First-principles data

We ran DFT (r2SCAN) on β-MoB2 [R-3m] and found that its electric field gradient (EFG) V_zz at molybdenum nuclei is -4.55 ×10²¹ V/m², its quadrupole asymmetry parameter for molybdenum is 0.00, its magnitude of e²qQ/h at the Mo site is 2.42 MHz and its highest NQR transition frequency for Mo is 0.726 MHz.
When AsOF [Pna21] (+1% uniaxial strain along [001]) is calculated with rVV10 (remark: doubtful: it relaxed to a cell whose proportions differ from the given one's by over 8%; without LO-TO splitting), the ω_max(Γ) is 727 cm-1.
When AuGe4Te5 [I4/mmm] is calculated with r2SCAN+rVV10, the N(E_F) with SOC is 0.22 per eV per atom.
When orthorhombic Ba6Si2Bi [No. 71] is calculated with DFT (r2SCAN), the spin contribution to the total magnetic moment with SOC is 0.77 μB per formula unit.
When trigonal Pt2SnSe6 [No. 164] (biaxial ε_∥ = +1%, (0001) plane) is calculated with r2SCAN+D3(BJ), the lowest optical-branch frequency at the BZ center (negative for an imaginary mode) is 22.15 cm-1.
When trigonal ordered In0.25Al0.75Sb0.5P0.5 [No. 156] is calculated with DFT-PBEsol, the bulk modulus B_0 is 62 GPa.
We ran DFT (r2SCAN) on K2TaF7 [Pnma] and found that its energy offset between the first and second valence bands is 0.00 eV.
We ran r2SCAN+rVV10 on the (010) surface of InSb2Se [P-1] and found that its E_vac − E_CBM (semilocal DFT) is 4.21 eV and its surface semilocal IP is 4.84 eV.
We ran DFT (r2SCAN) on orthorhombic Zn6Au3Ag2 [No. 65] and found that its width of the photon-energy range with hyperbolic dispersion is 0.00 eV and its avg. Im ε_inter for λ from 800 to 2500 nm is 38.
We ran r2SCAN+rVV10 on triclinic C16H12Cl2O2 [No. 2] and found that its Cl 3p orbital occupancy per atom is 5.1 and its Cl 3p-band center vs. VBM (occupied states) is -2.41 eV.
We ran DFT (r2SCAN) on rhombohedral Ga3B2P3Sb2 [No. 160] (biaxial ε_∥ = -0.5%, (0001) plane) and found that its lowest optical-branch frequency at the BZ center (negative for an imaginary mode) is 42.09 cm-1.
We ran r2SCAN+rVV10 on rhombohedral Ac3N3Br [No. 148] and found that its ΔH_f is -1.46 eV per atom.
When CsAg2GaF6 [R-3] is calculated with r2SCAN shifted to the HSE06 gap, the static refractive index n(0) is 1.55, the clamped-ion dielectric permittivity ε(∞) is 2.41, the refractive index at 589 nm is 1.56, the Δn(λ → ∞) is 0.010, the birefringence (λ = 589 nm) is 0.011 and the Abbe number V_d is 62.
When trigonal ordered CaCd0.5Zn0.5OS [No. 156] is calculated with rVV10, the bulk modulus B_0 is 71 GPa.
We ran DFT (r2SCAN) on cubic Ta6Ca4O19 [No. 197] and found that its mass density is 6.49 g/cc, its energy relative to competing phases is 116 meV per atom and its atomisation energy per atom is 6.96 eV per atom.
We ran hybrid DFT (HSE06) on TiSi(111)/Si(001) contact with S dopant atoms on interfacial Si sites (impurity sheet density 1.12×10¹⁴ cm⁻²) (remark: a lone dopant may differ; an idealized interface; the same calculation in r2SCAN failed its lab check) and found that its energy difference ΔE for Si-site substitution in bulk-like Si, measured from the main interface site is 1.89 eV, its energy change on moving the impurity from the main interface site to a substitutional site in the third atomic layer of Si is 1.06 eV, its energy at the Si site in the second atomic layer of TiSi relative to the main interface site is 0.00 eV and its energy for Si-site substitution in the TiSi interior with respect to the main interfacial site is 1.17 eV.
When trigonal Y3N2S [No. 164] is calculated with DFT (r2SCAN), the imaginary dielectric function ε_2 (interband only) at 0.5 eV is 0.01, the imaginary dielectric function ε_2 (interband only) at 0.75 eV is 5.8, the imaginary dielectric function ε_2 (interband only) at 1 eV is 24, the imaginary dielectric function ε_2 (interband only) at 1.25 eV is 9.2, the imaginary dielectric function ε_2 (interband only) at 1.5 eV is 3.9 and the imaginary dielectric function ε_2 (interband only) at 2 eV is 1.8.
When beta-cristobalite AlPO4 is calculated with DFT-PBEsol, the bulk modulus B_0 is 124 GPa. Experiment gives AlPO4 (berlinite, P3121) a bulk modulus of 29.3 GPa (298 K, adiabatic, constant electric field).
When tetragonal Bi2ZnTi4 [No. 140] is calculated with r2SCAN+rVV10, the ratio of the DOS at E_F to the average DOS on the emptier side is 0.76 and the emptier-side mean DOS ⟨N(E)⟩ is 0.83 per eV per atom.
We ran DFT (r2SCAN) on hexagonal GaMgY [No. 186] (at a pressure of 4 GPa) and found that its lowest optical-branch frequency at the BZ center (negative for an imaginary mode) is 63.77 cm-1.
We ran r2SCAN shifted to the HSE06 gap on tetragonal Mg3B7O13S [No. 120] and found that its calculated absorption onset energy minus bandgap is 0.09 eV, its photon energy at which the direct absorption coefficient reaches 10 μm⁻¹ is 3.91 eV, its absorption coefficient at 589 nm from direct transitions is 0.33 per μm and its ideal solar conversion efficiency of a 0.5 micron thick PV cell without phonon-assisted absorption is 12.8 %.
We ran DFT (r2SCAN) on Pd6AuZn [C2/m] and found that its average volume of palladium atoms by Bader partitioning is 15.3 Å³, its average volume of gold atoms by Bader partitioning is 17.2 Å³ and its average volume of zinc atoms by Bader partitioning is 11.2 Å³.
When FeGe2 [I4/mcm] is calculated with DFT (r2SCAN), the vibrational Helmholtz free energy at 50 K is 32 meV per atom, the vibrational Helmholtz free energy at 100 K is 29 meV per atom, the vibrational Helmholtz free energy at 200 K is 12 meV per atom, the vibrational Helmholtz free energy at 298 K is -15 meV per atom, the vibrational Helmholtz free energy at 600 K is -143 meV per atom and the vibrational Helmholtz free energy at 1000 K is -371 meV per atom.
We ran DFT (r2SCAN) on tetragonal CrMgON [No. 123] and found that its mean atoms-in-molecules (AIM) charge on Mg is 1.72 e, its mean atoms-in-molecules (AIM) charge on Cr is 1.66 e, its mean atoms-in-molecules (AIM) charge on O is -1.44 e and its mean atoms-in-molecules (AIM) charge on N is -1.94 e.
When monoclinic CdGeAsP(1 1 0) surface [No. 9] (terminated by a half-occupied layer of As, with Cd and P beneath, from the bulk band edges) is calculated with DFT (r2SCAN), the E_vac − E_CBM is 4.07 eV.
When orthorhombic UPdNaS3 [No. 63] is calculated with DFT (r2SCAN), the formation energy relative to the convex hull is 56 meV per atom, the atomisation energy per atom is 4.61 eV per atom, the mass density is 5.94 g/cc and the DFT+SOC formation energy is -1.366 eV per atom.
We ran r2SCAN+DMFT at 600 K with a fixed double counting, paramagnetic on CoCuBe [P4/mmm] (double counting: fixed, bands: r2scan, kelvin: 600) and found that its DMFT spectral gap in the paramagnetic state is 0.0 eV, its mass renormalisation factor within DMFT is 1.41, its DMFT-calculated electronic heat capacity coefficient per f.u. is 5.8 mJ/(mol K²), its maximum persistent local magnetic moment along one axis in the paramagnetic state (DMFT) is 0.22 Bohr magnetons and its maximum root-mean-square z component of the instantaneous local moment in DMFT is 1.32 Bohr magnetons.
We ran r2SCAN+rVV10 on Sn-site Sb in trigonal GaSnTlF6 [No. 143] (1 in every 6 substituted) (remark: doubtful: it includes the strain energy of another functional's geometry) and found that its substitution energy E_sub is 3.12 eV.
We ran r2SCAN+rVV10 on orthorhombic CuSr2AsP [No. 59] and found that its average volume of strontium atoms by Bader partitioning is 19.6 Å³, its average volume of copper atoms by Bader partitioning is 16.5 Å³, its average volume of arsenic atoms by Bader partitioning is 38.5 Å³ and its average volume of phosphorus atoms by Bader partitioning is 31.0 Å³.
We ran DFT (r2SCAN) on hexagonal Co3CeB2 [No. 191] and found that its calculated energy gap is 0.00 eV. In experiments on it, the band gap is 0 eV (a metal, no gap).
When monoclinic FeNi2Te3 [No. 11] is calculated with r2SCAN+rVV10, the magnitude of the Fe spin magnetic moment with spin-orbit coupling is 3.07 Bohr magnetons and the spin contribution to the total magnetic moment with SOC is 2.76 μB per formula unit.
We ran DFT (r2SCAN) on BaCaRh4 [F-43m] and found that its bulk modulus B_0 is 117 GPa.